[GGA-PBEsol] HfLiRbF6 (space group P312): cell volume = 154.1 Å³, number of formula units Z = 1
[r²SCAN+rVV10] NiLaI (space group P-3m1): cell volume = 176.1 Å³, number of formula units Z = 2, volume per atom = 29.35 Å³
[SevenNet-l3i5+D3(BJ) (machine-learned potential)] bismuth trisulfide (Bi2S3) (space group C2/m): cell volume (Z = 2) = 251.3 Å³
[HSEsol] La2SeS2 (space group P-3m1): cell volume (Z = 1) = 135.9 Å³
[GGA-PBE] Be3InPBi2 (space group P-6m2): cell volume (Z = 1) = 155.1 Å³
[GGA-PBEsol] Ga3BP3Sb (space group Amm2): cell volume (Z = 2) = 312.5 Å³, volume per atom = 19.53 Å³
[GGA-PBEsol] Ti2ZrBa3O9 (space group P-3m1): cell volume (Z = 1) = 197.4 Å³
[r²SCAN+D4] S2O3F2 (space group P1): cell volume (7 atoms) = 120.6 Å³
[r²SCAN] Zr4CN3 (space group Pm): cell volume (8 atoms) = 111.3 Å³
[PET-OMat-S (machine-learned potential)] CoNiCu2 (space group C2/m): cell volume (16 atoms) = 181.5 Å³
[r²SCAN+U] iron sesquioxide (Fe2O3) (space group P63/mmc): cell volume (10 atoms) = 107.1 Å³
[r²SCAN] BaRu4O8 (space group I4/m): cell volume (26 atoms) = 300.8 Å³